DFT results

GGA-PBEsol gives MgCoNi2N (P4/mmm) a total magnetic moment per atom of 0.3 Bohr magnetons per atom.

GGA-PBEsol predicts that HfCrN(100) surface (P4/nmm) (6.2 Å film) has a total magnetic moment per atom of 0.1 Bohr magnetons per atom.

r²SCAN gives CuMg4O5 (I4/mmm) a total magnetic moment per atom of 0.1 Bohr magnetons per atom.

r²SCAN predicts that Mo5N4 (P-31m) has a total magnetic moment per atom of 0.0 Bohr magnetons per atom.

r²SCAN+rVV10 predicts that Mg2SnO4 (I4/mmm) has a total magnetic moment per atom of 0.0 Bohr magnetons per atom.

HSE06 predicts that Sr2Ag3AsO6 (C2/m) has a total magnetic moment per atom of 0.0 Bohr magnetons per atom.

r²SCAN+U predicts that Na3FeSiO4(CO3) (P2_1/m) has a total magnetic moment per atom of 0.0 Bohr magnetons per atom.

r²SCAN+U gives Li4Ni3Fe(PO4)4 (Pm) a total magnetic moment per atom of 0.1 Bohr magnetons per atom.